At the PET-OMAD-S (machine-learned potential) level, Ti$_2$AlC MAX phase (space group P6$_3$/mmc, No. 194) shows an enthalpy of formation of -0.76 eV/atom.

According to DFT-r2SCAN, TiAgAl$_2$ (space group P4/mmm, No. 123) has an enthalpy of formation of -0.31 eV/atom.

At the DFT-r2SCAN level, PrFeRu$_3$Si$_4$ (space group I4/mmm, No. 139) shows an enthalpy of formation of -0.69 eV/atom.

According to DFT-r2SCAN, BaCd$_2$GeSi (space group I4mm, No. 107) has an enthalpy of formation of -0.36 eV/atom.